DFT results

At the r²SCAN level, MgAg₂ZnAl (space group P3m1, #156) shows a wavelength (dip in reflectance) of 730 nm and a reflectance (dip in reflectance) of 35 %.
According to r²SCAN, Y₆P₃Se₂S (space group C2/m, #12) has a wavelength (dip in reflectance) of 630 nm and a reflectance (dip in reflectance) of 6 %.
At the r²SCAN level, CuZn₄ (space group Cm, #8) shows a wavelength (dip in reflectance) of 520 nm and a reflectance (dip in reflectance) of 59 %.